{"compound": "In2Al3BiSb4", "space_group": "R3m", "system": "(11-23) surface", "method": "r²SCAN+rVV10", "E_surf [J/m^2]": 0.7}
{"compound": "orthorhombic FeCo3", "space_group": "No. 74", "method": "r2SCAN", "energy width ΔE of the hyperbolic window [eV]": 0.00, "average interband contribution to Im(ε) in the 800–2500 nm range": 22}